Simulation summary

MgHgTeSe (space group Cm) by GGA-PBEsol -> lowest optical phonon at the zone centre (negative if imaginary) 21.15 cm⁻¹
Si3C2 (space group Cm), +0.8% biaxial strain in the (001) plane by r²SCAN -> lowest optical phonon at the zone centre (negative if imaginary) 166.7 cm⁻¹